Calculated properties

Mg4Bi3SbO14 [C2/m]; PBEsol; cell volume V 540.8 Å³; number of atoms in the cell 44
Ag2SiSTe2 [#36]; r2SCAN; cell volume V 645.0 Å³; number of atoms in the cell 24; volume per atom 26.88 Å³
AlGaIn2As4 [#160]; SevenNet-0 (machine-learned potential); cell volume V (hexagonal axes) 638.6 Å³; number of formula units Z 3
MnPd8 [#139]; r2SCAN; cell volume V 268.3 Å³; number of atoms in the cell 18; volume per atom 14.91 Å³
Ag16Cd7FeSi8O32 [C2]; r2SCAN; cell volume V (128 atoms) 1704 Å³
LaCsS2 [#166]; PBEsol; cell volume V (hexagonal axes) 378.3 Å³; number of atoms in the cell 12
LaSeO3Cl [#11]; PBEsol; cell volume V (12 atoms) 276.7 Å³; volume per atom 23.06 Å³
TlAlAu2Ti2 [#115]; LDA; cell volume V (Z = 1) 114.7 Å³
Ba3Ag4 [Immm]; r²SCAN+rVV10; cell volume V (Z = 2) 461.0 Å³
Ba2TiNbSe6 [P-3m1]; PBEsol; cell volume V 250.4 Å³; number of atoms in the cell 10; volume per atom 25.04 Å³
AgAlSnTe4 [I-4]; LDA; cell volume V 440.8 Å³; number of atoms in the cell 14; volume per atom 31.48 Å³
hexagonal ReB2 [P63/mmc]; optB88-vdW; cell volume V (Z = 2) 55.38 Å³
Ca7Sc2O10 [Cmcm]; r2SCAN; cell volume V 993.3 Å³; number of atoms in the cell 76
NbO4 [#124]; MACE-MPA-0 (machine-learned potential); cell volume V (Z = 2) 111.3 Å³; volume per atom 11.13 Å³
Pt4Pd5V4 [#87]; r2SCAN; cell volume V 379.6 Å³; number of atoms in the cell 26
Cu2Mg2Ca3As4 [#164]; HSE06; cell volume V 236.5 Å³; number of formula units Z 1
In3Rh [#62]; PBEsol; cell volume V (16 atoms) 325.0 Å³
Ba3BiN [Pm-3m]; r2SCAN; cell volume V (Z = 1) 170.9 Å³
Al5Nb2ZrMgSc [#166]; PBEsol; cell volume V (hexagonal axes) 1049 Å³; number of formula units Z 6
MgLa2Cu3Al4 [P-4m2]; r2SCAN; cell volume V (10 atoms) 198.7 Å³
InN (indium nitride) [#187]; PBEsol; cell volume V 26.04 Å³; number of formula units Z 1; volume per atom 13.02 Å³
Cs2KCu3AsP [R3m]; MACE-MPA-0 (machine-learned potential); cell volume V (hexagonal axes) 733.7 Å³; number of formula units Z 3
BiLa3O6 [#164]; HSE06; cell volume V (20 atoms) 320.6 Å³
CoNiB [Ima2]; SevenNet-l3i5 (machine-learned potential); cell volume V 104.2 Å³; number of atoms in the cell 12
GaAl3P3Sb [Cm]; r²SCANh; cell volume V 357.8 Å³; number of atoms in the cell 16; volume per atom 22.37 Å³
In5AlNi10 [#71]; PBEsol; cell volume V 427.6 Å³; number of formula units Z 2; volume per atom 13.36 Å³
Na2Ga2GeS6 [Fdd2]; r2SCAN; cell volume V (Z = 8) 2089 Å³
Sn2VO6B [#4]; r²SCAN+rVV10; cell volume V 261.4 Å³; number of formula units Z 2; volume per atom 13.07 Å³
BiSc2Sb5S12 [#1]; r2SCAN; cell volume V (20 atoms) 529.1 Å³
Al2GaIn2P5 [#8]; PBEsol; cell volume V 445.6 Å³; number of formula units Z 2
TlCo5F12 [#65]; PBE+U; cell volume V (36 atoms) 473.4 Å³
Ag2SeO4 (silver selenate) [#70]; r²SCAN+D4; cell volume V 812.0 Å³; number of formula units Z 8